r2SCAN+rVV10 run on WC(10-10) (P-6m2)/Sc4C3(110) (I-43d) junction finished: shortest distance across = 1.54 Å, interface dipole = 2.62 eV
r2SCAN+rVV10 run on Os(0001) (P63/mmc)/ZnSe(111)A (F-43m) junction finished: shortest distance across = 2.40 Å, interface dipole = 0.0573 eV